EuCO3 (No. 160) by PET-OMat-S (machine-learned potential) → unit cell volume (hexagonal axes, Z = 3) 202.5 Å³
TaVS5 (Pm) by DFT (LDA) → unit cell volume 135.5 Å³, number of atoms in the cell 7
cubic NbN by CHGNet 0.3.0 (machine-learned potential) → unit cell volume 88.18 Å³, number of atoms in the cell 8, volume per atom 11.02 Å³
tetragonal HfH2 by DFT-r2SCAN → unit cell volume (6 atoms) 51.37 Å³